First-principles data

trigonal Mn2Fe(CN)6 (P-31m, no. 162), calculated at 300 K; r²SCAN; isochoric heat capacity Cv 2.14 MJ/(m³ K)
BiTiSbO6 (P312), at 600 K; r²SCAN; isochoric heat capacity Cv 2.94 MJ/(m³ K)
LiSr2ReO6 (I4/m), at 300 K; r²SCAN; isochoric heat capacity Cv 2.67 MJ/(m³ K); size of cubic forces relative to harmonic forces in per cent for classical thermal motion 16
huntite (CaMg3(CO3)4), calculated at 600 K; r²SCAN; isochoric heat capacity Cv 3.34 MJ/(m³ K)
monoclinic RbLi2Ga2(BO3)3 (P2/c, no. 13), calculated at 300 K; r²SCAN; isochoric heat capacity Cv 2.26 MJ/(m³ K)
rhombohedral ZnCrF6 (R-3, no. 148), calculated at 300 K; r2SCAN+U; isochoric heat capacity Cv 2.87 MJ/(m³ K)
InCrO4 (Cmcm), at 600 K; r2SCAN+U; isochoric heat capacity Cv 2.88 MJ/(m³ K)
monoclinic LiLa(CO3)2 (C2/c, no. 15), calculated at 300 K; r²SCAN; isochoric heat capacity Cv 2.27 MJ/(m³ K)